Simulation summary

Calculations on a P vacancy defect in GeAs2-type silicon diphosphide (4g site at (0.17, 0.3, 0)) with HSE06 hybrid DFT (remark: further charges may be stable) yield a trap level E_t − E_v (+/0) of 0.47 eV, a trap depth E_c − E_t (+/0) of 1.41 eV, a trap level E_t − E_v (0/-) of 1.07 eV and a trap depth E_c − E_t (0/-) of 0.81 eV.

With r2SCAN meta-GGA, we obtain for the complex formed by a B-for-Si substitution and a N-for-O substitution in hafnon (hafnium(IV) silicate) (remark: B_Si–N_O(+1) has rearranged away from the named sites) a trap level E_t − E_v (3+/+) of 0.86 eV and a trap level E_t − E_v (+/-) of 1.64 eV.

With DD-RSH-CAM, we obtain for a Li self-interstitial in triclinic Li2W2O7 (lithium ditungstate) [P-1] a trap level E_t − E_v (+/0) of 4.88 eV and a trap depth E_c − E_t (+/0) of 2.00 eV.

Calculations on a W-for-Ta substitution in double perovskite barium indium tantalate with HSE06 hybrid DFT yield a trap level E_t − E_v (+/0) of 3.76 eV, a trap depth E_c − E_t (+/0) of 2.12 eV, a trap level E_t − E_v (0/-) of 4.35 eV and a trap depth E_c − E_t (0/-) of 1.53 eV.

With HSE06 hybrid DFT, we obtain for a N-for-O substitution in monoclinic InNbO4 (indium orthoniobate) [C2/m] (Wyckoff 4i, at 0.25 0 0.65 in direct coordinates) a trap level E_t − E_v (3+/2+) of 0.84 eV and a trap depth E_c − E_t (3+/2+) of 4.22 eV.

Calculations on a Se vacancy defect in monoclinic ordered AgAlTe1.5Se0.5 [C2] with HSE06 hybrid DFT yield a trap level E_t − E_v (2+/0) of 0.40 eV, a trap depth E_c − E_t (2+/0) of 1.67 eV, a trap level E_t − E_v (0/-) of 1.45 eV, a trap depth E_c − E_t (0/-) of 0.61 eV, a trap level E_t − E_v (-/2-) of 1.87 eV and a trap depth E_c − E_t (-/2-) of 0.20 eV.

Calculations on Cu on Mg's site in Mg2Si [Fm-3m] with r2SCAN with HSE06 band edges yield a trap level E_t − E_v (0/-) of 0.05 eV and a trap depth E_c − E_t (0/-) of 0.51 eV.

With r2SCAN with HSE06 band edges, we obtain for an As-for-Se substitution in tetragonal ordered BeTe0.5Se0.5 [I-42d] a trap level E_t − E_v (0/-) of 0.73 eV and a trap depth E_c − E_t (0/-) of 2.23 eV.

With HSE06 hybrid DFT, we obtain for a Se vacancy defect in tetragonal ordered CdTe0.5Se0.5 [I-42d] (remark: further charges may be stable) a trap level E_t − E_v (2+/0) of 1.03 eV and a trap depth E_c − E_t (2+/0) of 0.43 eV.

Calculations on a Ta self-interstitial in Dion–Jacobson layered perovskite CsBa2Ta3O10 with r2SCAN with HSE06 band edges (remark: further charges may be stable) yield a trap level E_t − E_v (5+/4+) of 2.95 eV and a trap depth E_c − E_t (5+/4+) of 0.43 eV.

Calculations on a Mo vacancy defect in triclinic Ag6Mo10O33 [P-1] (Wyckoff 2i, at 0.18 -0.0 0.68 in direct coordinates) with HSE06 hybrid DFT (remark: further charges may be stable) yield a trap level E_t − E_v (3-/4-) of 2.64 eV, a trap depth E_c − E_t (3-/4-) of 0.48 eV, a trap level E_t − E_v (4-/6-) of 2.80 eV and a trap depth E_c − E_t (4-/6-) of 0.32 eV.

With DD-RSH-CAM, we obtain for a Bi self-interstitial in monoclinic YBiO4 [P2/c] a trap level E_t − E_v (5+/3+) of 1.85 eV, a trap depth E_c − E_t (5+/3+) of 1.19 eV, a trap level E_t − E_v (3+/+) of 2.57 eV and a trap depth E_c − E_t (3+/+) of 0.47 eV.